Computed values

With r2SCAN, we obtain for ScZrRu2 (space group Fm-3m) a maximum phonon frequency ω_max at the Gamma point (no NAC) of 260 cm-1, a lowest optical phonon frequency of 180 cm-1 and a root mean square phonon frequency ω_rms of 184 cm-1.
With r2SCAN, we obtain for NaPd3Ge2 (space group P6/mmm) a maximum phonon frequency ω_max at the Gamma point (no NAC) of 240 cm-1, a lowest optical phonon frequency of 57 cm-1 and a frequency of Na vibrating in phase with its periodic images of 121 cm-1.
Calculations on Pd2SrAs2 (space group I4/mmm) with r2SCAN yield a maximum phonon frequency ω_max at the Gamma point (no NAC) of 198 cm-1, a lowest optical phonon frequency of 35 cm-1 and a frequency of Sr vibrating in phase with its periodic images of 110.6 cm-1.